compound	symmetry	case	method	remark	result	lab value
MoVO₅	#85	-	r2SCAN+U+rVV10	-	heat capacity at constant volume (50 K) 18.9 J/(mol K); heat capacity at constant volume (100 K) 53.9 J/(mol K); heat capacity at constant volume (200 K) 100.8 J/(mol K); heat capacity at constant volume (298 K) 125.3 J/(mol K); heat capacity at constant volume (600 K) 156.8 J/(mol K); heat capacity at constant volume (1000 K) 167.3 J/(mol K)	-
MgPd8Zn2	C2/m	-	r²SCAN	-	energy above hull (E_hull) 18 meV atom⁻¹; atomization energy per atom 3.83 eV/atom; Fermi-level density of states 0.45 per eV per atom; Sommerfeld parameter γ from the bare DOS at EF 11.8 mJ/(mol K²); ρ_calc 10.32 g/cm^3	-
ZrNiIn5	P4/mmm	-	r²SCAN	-	energy above hull (E_hull) 52 meV atom⁻¹; atomization energy per atom 3.42 eV/atom; Fermi-level density of states 0.44 per eV per atom; Sommerfeld parameter γ from the bare DOS at EF 7.28 mJ/(mol K²); ρ_calc 8.15 g/cm^3	-
In₃Pd₂Mg₂	#12	-	r²SCAN	-	energy above hull (E_hull) 16 meV atom⁻¹; atomization energy per atom 3.16 eV/atom; Fermi-level density of states 0.26 per eV per atom; Sommerfeld parameter γ from the bare DOS at EF 4.34 mJ/(mol K²); ρ_calc 7.08 g/cm^3	-
Pu₃Cl₇F	#8	-	r2SCAN+rVV10	-	energy above hull (E_hull) 165 meV atom⁻¹; atomization energy per atom 4.48 eV/atom; Fermi-level density of states 0.71 per eV per atom; Sommerfeld parameter γ from the bare DOS at EF 18.5 mJ/(mol K²); ρ_calc 5.16 g/cm^3; DFT+SOC formation energy -2.501 eV/atom	-
LaMnFeC2	I-4m2	-	r²SCAN	-	energy above hull (E_hull) 101 meV atom⁻¹; atomization energy per atom 5.55 eV/atom; Fermi-level density of states 0.38 per eV per atom; Sommerfeld parameter γ from the bare DOS at EF 4.50 mJ/(mol K²); ρ_calc 7.21 g/cm^3	-
AlMnB	#12	-	PBEsol+DMFT	-	electronic specific heat coefficient Cel/T 3.207 mJ/(mol K²)	-
Ni₃Pt₂La	#191	-	PBEsol+DMFT	-	electronic specific heat coefficient Cel/T 36.366 mJ/(mol K²)	-
AuNi₂	#227	-	r²SCAN	-	energy above hull (E_hull) 140 meV atom⁻¹; atomization energy per atom 4.10 eV/atom; Fermi-level density of states 0.81 per eV per atom; Sommerfeld parameter γ from the bare DOS at EF 5.76 mJ/(mol K²); ρ_calc 13.69 g/cm^3; DFT+SOC formation energy 0.126 eV/atom	-
TlTeF₅	#62	-	r2SCAN+rVV10, harmonic, at constant volume	-	harmonic heat capacity CV at 298 K (r2SCAN) 152.6 J/(mol K)	-
AgPd₉Sc₂	#123	-	r²SCAN	-	energy above hull (E_hull) 18 meV atom⁻¹; atomization energy per atom 4.57 eV/atom; Fermi-level density of states 0.85 per eV per atom; Sommerfeld parameter γ from the bare DOS at EF 24.0 mJ/(mol K²); ρ_calc 10.23 g/cm^3	-
Al₄Ru₃Ni	#47	-	r2SCAN, harmonic	-	r2SCAN phonon entropy Sph(298 K) 192.0 J/(mol K); r2SCAN maximum zone-center phonon frequency without the nonanalytic correction 407 cm^-1; phonon ω_min (r2SCAN, negative if imaginary, else 0) 0 cm^-1; min ω_opt(Γ) (r2SCAN, < 0 if imaginary) 121 cm^-1; phonon DOS centroid (r2SCAN) 247 cm^-1; vibrational zero-point energy at the r²SCAN level 46.0 meV atom⁻¹	-
Y4Pd12Zn	Im-3m	-	r²SCAN	-	energy above hull (E_hull) 0.0 meV atom⁻¹; atomization energy per atom 4.82 eV/atom; Fermi-level density of states 0.14 per eV per atom; Sommerfeld parameter γ from the bare DOS at EF 5.6 mJ/(mol K²); ρ_calc 9.56 g/cm^3	-
SbO(AsO4)	P212121	-	r²SCAN	-	heat capacity at constant volume (50 K) 17.5 J/(mol K); heat capacity at constant volume (100 K) 49.0 J/(mol K); heat capacity at constant volume (200 K) 95.2 J/(mol K); heat capacity at constant volume (298 K) 122.5 J/(mol K); heat capacity at constant volume (600 K) 156.1 J/(mol K); heat capacity at constant volume (1000 K) 167.3 J/(mol K)	-
Bi₄Pd₄La	#87	-	r2SCAN+rVV10	-	energy above hull (E_hull) 95 meV atom⁻¹; atomization energy per atom 4.05 eV/atom; Fermi-level density of states 0.49 per eV per atom; Sommerfeld parameter γ from the bare DOS at EF 10.44 mJ/(mol K²); ρ_calc 10.38 g/cm^3; DFT+SOC formation energy -0.438 eV/atom	-
MgSiO₃	#60	-	r²SCAN	-	S_vib(50 K) 2.0 J/(mol K); S_vib(100 K) 11.5 J/(mol K); S_vib(200 K) 40.0 J/(mol K); S_vib(298 K) 68.0 J/(mol K); S_vib(600 K) 135.0 J/(mol K); S_vib(1000 K) 193.0 J/(mol K)	MgSiO3 (phase not stated): standard entropy = 16.2 cal/(mol K) (298 K)
SnSc₃B	#221	-	r²SCAN	-	energy above hull (E_hull) 0.0 meV atom⁻¹; atomization energy per atom 4.99 eV/atom; Fermi-level density of states 0.24 per eV per atom; Sommerfeld parameter γ from the bare DOS at EF 2.85 mJ/(mol K²); ρ_calc 4.37 g/cm^3; DFT+SOC formation energy -0.688 eV/atom	-
Sr₃Mn₂CmO₈	#38	-	r2SCAN+U	-	energy above hull (E_hull) 0.0 meV atom⁻¹; Fermi-level density of states 0.05 per eV per atom; Sommerfeld parameter γ from the bare DOS at EF 0.13 ×10⁻⁴ k_B/K per atom; ρ_calc 6.80 g/cm^3; total magnetic moment 0.00 μB per formula unit; DFT+SOC formation energy -2.855 eV/atom	-
Ni₂BaSb₂	#139	-	PBEsol+DMFT	-	electronic specific heat coefficient Cel/T 7.565 mJ/(mol K²)	-
LuCoPO	P4/nmm	-1.5% biaxial strain in the (001) plane	PBEsol+DMFT	-	electronic specific heat coefficient Cel/T 10.044 mJ/(mol K²)	-
Ta₂InBiO₈	#2	-	r²SCAN	-	S_vib(50 K) 23 J/(mol K); S_vib(100 K) 74 J/(mol K); S_vib(200 K) 176 J/(mol K); S_vib(298 K) 262 J/(mol K); S_vib(600 K) 443 J/(mol K); S_vib(1000 K) 589 J/(mol K)	-
Pt₈MgCa₃	#160	-	r²SCAN	-	energy above hull (E_hull) 25 meV atom⁻¹; atomization energy per atom 5.37 eV/atom; Fermi-level density of states 0.61 per eV per atom; Sommerfeld parameter γ from the bare DOS at EF 17.3 mJ/(mol K²); ρ_calc 12.9 g/cm^3; DFT+SOC formation energy -0.903 eV/atom	-
AuRhMgSc	#216	-	r²SCAN	-	energy above hull (E_hull) 92 meV atom⁻¹; atomization energy per atom 4.40 eV/atom; Fermi-level density of states 0.58 per eV per atom; Sommerfeld parameter γ from the bare DOS at EF 5.44 mJ/(mol K²); ρ_calc 9.04 g/cm^3; DFT+SOC formation energy -0.765 eV/atom	-
CoLaGeN	#129	-	PBEsol+DMFT	-	electronic specific heat coefficient Cel/T 4.920 mJ/(mol K²)	-
ordered TiS₁.₅Se₀.₅	#156	-	PBEsol+DMFT	-	electronic specific heat coefficient Cel/T 1.017 mJ/(mol K²)	-
CuAsTe	#31	-	PBEsol+DMFT	-	electronic specific heat coefficient Cel/T 2.670 mJ/(mol K²)	-
ordered Mg₀.₅Zn₀.₅Ga	#62	-	r²SCAN	-	energy above hull (E_hull) 35 meV atom⁻¹; atomization energy per atom 2.30 eV/atom; Fermi-level density of states 0.26 per eV per atom; Sommerfeld parameter γ from the bare DOS at EF 1.22 mJ/(mol K²); ρ_calc 5.51 g/cm^3	-
Sn₈AlLa₂	#123	-	r²SCAN	-	energy above hull (E_hull) 100 meV atom⁻¹; atomization energy per atom 3.72 eV/atom; Fermi-level density of states 0.52 per eV per atom; Sommerfeld parameter γ from the bare DOS at EF 13.5 mJ/(mol K²); ρ_calc 6.92 g/cm^3; DFT+SOC formation energy -0.308 eV/atom	-
TmAu2	I4/mmm	-	r²SCAN	4f levels left out	energy above hull (E_hull) 0.0 meV atom⁻¹; Fermi-level density of states 0.32 per eV per atom; Sommerfeld parameter γ from the bare DOS at EF 2.22 mJ/(mol K²); ρ_calc 15.58 g/cm^3; DFT+SOC formation energy -0.971 eV/atom	-
MnAg₂Sb₂S₆	#12	-	r²SCAN	-	heat capacity at constant volume (50 K) 97 J/(mol K); heat capacity at constant volume (100 K) 186 J/(mol K); heat capacity at constant volume (200 K) 245 J/(mol K); heat capacity at constant volume (298 K) 261 J/(mol K); heat capacity at constant volume (600 K) 271 J/(mol K); heat capacity at constant volume (1000 K) 273 J/(mol K)	-
Pt₃B₂	#167	-	r²SCAN	-	energy above hull (E_hull) 10 meV atom⁻¹; atomization energy per atom 6.13 eV/atom; Fermi-level density of states 0.13 per eV per atom; Sommerfeld parameter γ from the bare DOS at EF 1.50 mJ/(mol K²); ρ_calc 16.41 g/cm^3; DFT+SOC formation energy -0.213 eV/atom	-
Ag₅Y₄Sr	#123	-	r²SCAN	-	energy above hull (E_hull) 18 meV atom⁻¹; atomization energy per atom 3.56 eV/atom; Fermi-level density of states 0.62 per eV per atom; Sommerfeld parameter γ from the bare DOS at EF 14.5 mJ/(mol K²); ρ_calc 6.57 g/cm^3	-